Q: What does r2SCAN+rVV10 give for Fr₂NaMnAs₂ (Ibam)?
A: The size of the spin moment per manganese atom with spin-orbit interaction included is 3.93 μ_B and the total spin moment M_spin with spin–orbit coupling (SOC) is 4.00 μB per formula unit.

Q: What does HSE06 give for ZnAs₂F₈ (C2/c)?
A: The theoretical band gap energy Eg of the free-standing monolayer is 6.67 eV.

Task: estimate the r2SCAN+rVV10 result for KPbLaBr₆ (P3̄1c).
Answer: unsigned quadrupole coupling constant (QCC) of Br 71.8 MHz and highest pure quadrupole resonance frequency of bromine 39.6 MHz

Q: What does r2SCAN+rVV10 with HSE06 band edges give for In on Sr's site in SrIn2S4 (Fddd) (site 16f at 0.12 0.37 0.12, in the growth that favours it most)?
A: The formation energy (charge +1, Fermi level at VBM) is -0.13 eV, the formation energy (charge 0, Fermi level at VBM) is 1.34 eV and the formation energy (charge -1, Fermi level at VBM) is 3.14 eV.